Computed values

MS0 predicts that a Te_I center in NaH4O2I (P-1, No. 2) (1 out of 6) (remark: doubtful: it includes the strain energy of another functional's geometry) has a substitution energy of 2.4 eV.